At the r²SCAN level, Cd2BeSeTe2 [Imm2] shows a volume of the unit cell of 342.7 Å³ and a number of atoms in the cell of 12.